Calculations on the Mn-Au compound MnAu₂ in I4/mmm, no. 139 with r²SCAN yield a one-dimensional rms displacement of Mn atoms at 0 K of 0.045 Å and a one-dimensional rms displacement of Au atoms at 0 K of 0.035 Å.
Calculations on the gallium phosphide GaP in P4₂/mnm, no. 136 with r²SCAN yield an energy offset between the first and second valence bands of 0.00 eV.